Calculated properties

crystal & functional & remark & result \\
\hline
InSb/InAs0.125Sb0.875 on InAs0.125Sb0.875(001) & HSE06 + SOC & a layer has next to no gap & conduction band offset ΔE$_c$ (positive if lower in the first layer) -0.189 eV; valence band offset ΔE$_v$ (positive if lower in the second layer) 0.068 eV; calculated band gap of the first layer 0.104 eV; calculated band gap of the second layer -0.016 eV \\
β-(Al$_{0.25}$Ga$_{0.75}$)$_2$O$_3$–β-(Al$_{0.375}$Ga$_{0.625}$)$_2$O$_3$ heterointerface, ($\bar{2}$01) orientation, at the in-plane lattice constant of β-Ga$_2$O$_3$ & a dielectric-dependent hybrid + SOC & - & conduction band offset ΔE$_c$ (positive if lower in the first layer) 0.236 eV; calculated band gap of the first layer 5.409 eV; calculated band gap of the second layer 5.731 eV \\
In$_{0.1875}$Ga$_{0.8125}$As$_{0.5625}$P$_{0.4375}$–GaAs heterointerface, (001) orientation, at the in-plane lattice constant of GaAs & HSE06 + SOC & - & conduction band offset ΔE$_c$ (positive if lower in the first layer) -0.059 eV; valence band offset ΔE$_v$ (positive if lower in the second layer) -0.159 eV; calculated band gap of the first layer 1.522 eV; calculated band gap of the second layer 1.304 eV \\
In$_{0.625}$Ga$_{0.375}$As$_{0.8125}$P$_{0.1875}$–InAsP (P content 62.5%) heterointerface, (110) orientation, at the in-plane lattice constant of InP & HSE06 + SOC & - & conduction band offset ΔE$_c$ (positive if lower in the first layer) 0.137 eV; valence band offset ΔE$_v$ (positive if lower in the second layer) 0.106 eV; calculated band gap of the first layer 0.733 eV; calculated band gap of the second layer 0.977 eV \\
Si0.0625Ge0.9375/MgS on GaAs(110) & HSE06 + SOC & this method failed a lab check: barrier for electrons & conduction band offset ΔE$_c$ (positive if lower in the first layer) 0.536 eV \\
In$_{0.5625}$Al$_{0.0625}$Ga$_{0.375}$As–InP heterointerface, (001) orientation, at the in-plane lattice constant of InP & HSE06 + SOC & - & conduction band offset ΔE$_c$ (positive if lower in the first layer) 0.272 eV; valence band offset ΔE$_v$ (positive if lower in the second layer) 0.421 eV; calculated band gap of the first layer 0.691 eV; calculated band gap of the second layer 1.38 eV \\
AlSb–InGaAs (In content 93.75%) heterointerface, (001) orientation, at the in-plane lattice constant of InAs & HSE06 + SOC & - & conduction band offset ΔE$_c$ (positive if lower in the first layer) -1.365 eV; valence band offset ΔE$_v$ (positive if lower in the second layer) 0.223 eV; calculated band gap of the first layer 1.419 eV; calculated band gap of the second layer 0.277 eV \\
MgS–MgSe heterointerface, (110) orientation, at the in-plane lattice constant of MgS$_{0.5}$Se$_{0.5}$ & HSE06 + SOC & - & conduction band offset ΔE$_c$ (positive if lower in the first layer) 0.0179 eV; valence band offset ΔE$_v$ (positive if lower in the second layer) -0.731 eV; calculated band gap of the first layer 4.21 eV; calculated band gap of the second layer 3.50 eV \\
Al0.3125Ga0.6875Sb/GaSb on GaSb(001) & HSE06 + SOC & - & conduction band offset ΔE$_c$ (positive if lower in the first layer) -0.255 eV; valence band offset ΔE$_v$ (positive if lower in the second layer) -0.139 eV; calculated band gap of the first layer 0.984 eV; calculated band gap of the second layer 0.589 eV \\
Al0.625Ga0.375N/GaN on GaN(10−10) & HSE06 + SOC & - & conduction band offset ΔE$_c$ (positive if lower in the first layer) -0.621 eV; calculated band gap of the first layer 4.29 eV; calculated band gap of the second layer 3.22 eV \\
AlGaAs (Al content 18.75%)–GaP heterointerface, (001) orientation, at the in-plane lattice constant of AlP & HSE06 + SOC & - & conduction band offset ΔE$_c$ (positive if lower in the first layer) -0.008 eV; valence band offset ΔE$_v$ (positive if lower in the second layer) 0.559 eV; calculated band gap of the first layer 1.598 eV; calculated band gap of the second layer 2.149 eV \\
In$_{0.8125}$Ga$_{0.1875}$As$_{0.875}$Sb$_{0.125}$–Al$_{0.875}$Ga$_{0.125}$As$_{0.0625}$Sb$_{0.9375}$ heterointerface, (001) orientation, at the in-plane lattice constant of InAs & HSE06 + SOC & - & conduction band offset ΔE$_c$ (positive if lower in the first layer) 1.32 eV; valence band offset ΔE$_v$ (positive if lower in the second layer) -0.0946 eV; calculated band gap of the first layer 0.177 eV; calculated band gap of the second layer 1.41 eV \\
GaAs–InGaP (In content 31.25%) heterointerface, (001) orientation, at the in-plane lattice constant of GaAs & HSE06 + SOC & - & conduction band offset ΔE$_c$ (positive if lower in the first layer) 0.265 eV; valence band offset ΔE$_v$ (positive if lower in the second layer) 0.391 eV; calculated band gap of the first layer 1.304 eV; calculated band gap of the second layer 1.960 eV \\
Al$_{0.25}$Ga$_{0.75}$As$_{0.5}$Sb$_{0.5}$–Al$_{0.6875}$Ga$_{0.3125}$As$_{0.8125}$Sb$_{0.1875}$ heterointerface, (110) orientation, at the in-plane lattice constant of In$_{0.875}$Ga$_{0.125}$P & HSE06 + SOC & - & conduction band offset ΔE$_c$ (positive if lower in the first layer) 0.106 eV; valence band offset ΔE$_v$ (positive if lower in the second layer) 0.465 eV; calculated band gap of the first layer 1.092 eV; calculated band gap of the second layer 1.664 eV \\
AlGaSb (Al content 56.25%)–In$_{0.0625}$Al$_{0.8125}$Ga$_{0.125}$As$_{0.1875}$Sb$_{0.8125}$ heterointerface, (001) orientation, at the in-plane lattice constant of GaSb & HSE06 + SOC & - & conduction band offset ΔE$_c$ (positive if lower in the first layer) -0.0167 eV; valence band offset ΔE$_v$ (positive if lower in the second layer) 0.217 eV; calculated band gap of the first layer 1.23 eV; calculated band gap of the second layer 1.43 eV \\
SrHfO$_3$–KTa$_{0.75}$Nb$_{0.25}$O$_3$ heterointerface, (001) orientation, at the in-plane lattice constant of NdScO$_3$ & a dielectric-dependent hybrid + SOC & this method failed a lab check: barrier for electrons & conduction band offset ΔE$_c$ (positive if lower in the first layer) -2.55 eV \\
In$_{0.25}$Al$_{0.625}$Ga$_{0.125}$Sb–In$_{0.625}$Ga$_{0.375}$As$_{0.5625}$Sb$_{0.4375}$ heterointerface, (001) orientation, at the in-plane lattice constant of InAs$_{0.5625}$Sb$_{0.4375}$ & HSE06 + SOC & a layer has next to no gap & conduction band offset ΔE$_c$ (positive if lower in the first layer) -1.15 eV; valence band offset ΔE$_v$ (positive if lower in the second layer) -0.0821 eV; calculated band gap of the first layer 1.20 eV; calculated band gap of the second layer -0.0309 eV \\
NaSbO$_3$–Sr$_{0.5}$Ca$_{0.5}$TiO$_3$ heterointerface, (001) orientation, at the in-plane lattice constant of Sr$_{0.5}$Ca$_{0.5}$TiO$_3$ & a dielectric-dependent hybrid + SOC & this method failed a lab check: barrier for electrons & conduction band offset ΔE$_c$ (positive if lower in the first layer) 1.143 eV \\
AlN/Al0.875Ga0.125N on AlN(0001) & HSE06 + SOC & - & conduction band offset ΔE$_c$ (positive if lower in the first layer) -0.258 eV; calculated band gap of the first layer 5.636 eV; calculated band gap of the second layer 5.327 eV \\
In$_{0.0625}$Al$_{0.125}$Ga$_{0.8125}$As–AlGaAs (Al content 50%) heterointerface, (001) orientation, at the in-plane lattice constant of GaAs & HSE06 + SOC & - & conduction band offset ΔE$_c$ (positive if lower in the first layer) 0.349 eV; valence band offset ΔE$_v$ (positive if lower in the second layer) 0.248 eV; calculated band gap of the first layer 1.359 eV; calculated band gap of the second layer 1.956 eV \\
ZnS0.125Se0.875/Zn0.3125Mg0.6875S on GaAs(001) & HSE06 + SOC & - & conduction band offset ΔE$_c$ (positive if lower in the first layer) 0.374 eV; valence band offset ΔE$_v$ (positive if lower in the second layer) 1.198 eV; calculated band gap of the first layer 2.362 eV; calculated band gap of the second layer 3.933 eV \\
In0.375Ga0.625As0.125Sb0.875/AlAs0.125Sb0.875 on GaSb(001) & HSE06 + SOC & - & conduction band offset ΔE$_c$ (positive if lower in the first layer) 0.675 eV; valence band offset ΔE$_v$ (positive if lower in the second layer) 0.533 eV; calculated band gap of the first layer 0.300 eV; calculated band gap of the second layer 1.51 eV \\
In$_{0.125}$Al$_{0.6875}$Ga$_{0.1875}$As–GaAs heterointerface, (110) orientation, at the in-plane lattice constant of GaAs & HSE06 + SOC & - & conduction band offset ΔE$_c$ (positive if lower in the first layer) -0.187 eV; valence band offset ΔE$_v$ (positive if lower in the second layer) -0.309 eV; calculated band gap of the first layer 1.80 eV; calculated band gap of the second layer 1.30 eV \\
InGaAs (In content 25%)–In$_{0.1875}$Al$_{0.3125}$Ga$_{0.5}$As$_{0.875}$P$_{0.125}$ heterointerface, (001) orientation, at the in-plane lattice constant of In$_{0.25}$Al$_{0.75}$As & HSE06 + SOC & - & conduction band offset ΔE$_c$ (positive if lower in the first layer) 0.444 eV; valence band offset ΔE$_v$ (positive if lower in the second layer) 0.187 eV; calculated band gap of the first layer 0.860 eV; calculated band gap of the second layer 1.49 eV \\